Computed values

Mg3Hg2ZnS6 (P3m1, no. 156), cell parameters taken from Cd3Hg2ZnS6; PBEsol; lowest optical phonon at the zone centre (negative if imaginary): 24.62 cm⁻¹